Task: estimate the r2SCAN meta-GGA result for La2Cu3Zn [#69].
Answer: ρλ along the worst axis 16.8 ×10⁻¹⁶ Ω m²

Task: estimate the r2SCAN meta-GGA result for Sc2NiRhAl4 [#38].
Answer: ρλ along the worst axis 19.7 ×10⁻¹⁶ Ω m²

Q: What does r2SCAN meta-GGA give for Sc2NiZn3 [#166]?
A: The ρλ along the worst axis is 11.5 ×10⁻¹⁶ Ω m².

Task: estimate the r2SCAN+rVV10 result for Ag2Sn2Te3 [#14].
Answer: ρλ along the worst axis 331 ×10⁻¹⁶ Ω m²

Q: What does r2SCAN meta-GGA give for La2AgAu [#11]?
A: The ρλ along the worst axis is 31.7 ×10⁻¹⁶ Ω m².

Q: What does r2SCAN meta-GGA give for Ba3MgIn [Cmcm]?
A: The ρλ along the worst axis is 147 ×10⁻¹⁶ Ω m².

Q: What does r2SCAN+rVV10 give for Ba7ZnBi2O2 [I4/mmm]?
A: The ρλ along the worst axis is 218 ×10⁻¹⁶ Ω m² and the current spin polarization is -79 %.

Task: estimate the r2SCAN meta-GGA result for FeCuGe4 [#140].
Answer: ρλ along the worst axis 32.4 ×10⁻¹⁶ Ω m²

Task: estimate the r2SCAN+rVV10 result for Ba4GeBr3 [#13].
Answer: ρλ along the worst axis 46.8 ×10⁻¹⁶ Ω m²

Task: estimate the r2SCAN meta-GGA result for BaSr2Ga2Si2 [#71].
Answer: ρλ along the worst axis 302 ×10⁻¹⁶ Ω m²

Q: What does r2SCAN meta-GGA give for MoCuAl2 [Cmmm]?
A: The ρλ along the worst axis is 12.7 ×10⁻¹⁶ Ω m².

Q: What does r2SCAN+rVV10 give for BiHfSe [#12]?
A: The ρλ along the worst axis is 82.6 ×10⁻¹⁶ Ω m².

Task: estimate the r2SCAN meta-GGA result for Sc5In2Bi [#140].
Answer: ρλ along the worst axis 30.8 ×10⁻¹⁶ Ω m²

Task: estimate the r2SCAN meta-GGA result for Sr2MgNi3Sn4 [#115].
Answer: ρλ along the worst axis 25.5 ×10⁻¹⁶ Ω m²

Task: estimate the r2SCAN meta-GGA result for Y3P2S [Immm].
Answer: ρλ along the worst axis 24.0 ×10⁻¹⁶ Ω m²

Q: What does r2SCAN meta-GGA give for ZrFe [#63]?
A: The ρλ along the worst axis is 33.6 ×10⁻¹⁶ Ω m².